Q: What does derived from HSE06 and from an estimate of the branch point (r2SCAN) give for GaBiO3 (Pcca)?
A: The shifted branch-point energy relative to the conduction band minimum is -1.027 eV.